Computed values

intermetallic TaPd<sub>9</sub>Zn<sub>2</sub> (No. 123) by r²SCAN => spectral reflectance R(λ) at 450 nm 61 %, spectral reflectance R(λ) at 550 nm 67 %, spectral reflectance R(λ) at 633 nm 64 %, spectral reflectance R(λ) at 650 nm 63 %
hafnium tantalum copper silicide HfTaCu<sub>2</sub>Si<sub>4</sub> (No. 99) by r²SCAN => spectral reflectance R(λ) at 450 nm 50 %, spectral reflectance R(λ) at 550 nm 54 %, spectral reflectance R(λ) at 633 nm 60 %, spectral reflectance R(λ) at 650 nm 60 %